DFT results

At the rSCAN level, PdTl₂Cl₆ in Fm3̄m, No. 225 (remark: doubtful: it includes the strain energy of another functional's geometry) shows a formation energy of -0.90 eV per atom.

At the DFT-r2SCAN level, Sr2YPuO6 in P21/c shows a formation energy of -3.37 eV per atom.